Compound, Space group, Method, Remark, Magnetic moment [μB per formula unit]
Ba3Ge2O7, C2, r2SCAN, -, 0.00
TiBeH, P4/nmm, r2SCAN, -, 0.00
HfTeSe4, P2/m, HSE06+D3, -, 0.00
Ga5Ge2, Cmce, r2SCAN, -, 0.00
BiSc3O6, P2/c, r2SCAN+rVV10, -, 0.00
Be2GeSiAs4, Cc, r2SCAN+rVV10, -, 0.00
MnCu7Sb4, Amm2, PBEsol, another spin order may be lower, 3.17
Lu2ZrSb2, P4/nmm, r2SCAN+rVV10, -, 0.00
ScCo2GeC, Cmcm, r2SCAN, -, 0.00
Mn2BiS, R-3m, AM05+SOC, another spin order may be lower, 8.40
ErPSe4, P-1, r2SCAN+D4, 4f moments left out, 0.00
Ag3Hg, Pm-3m, r2SCAN, -, 0.00
LaBiAl2O6, Imm2, HSE06, -, 0.00
Mg3SbN, Pm-3m, r2SCAN, -, 0.00
WCrO4, Cmmm, PBEsol+SOC, not the ground state, 3.23
Cu5Co13O24, Cm, r2SCAN+U, -, 0.00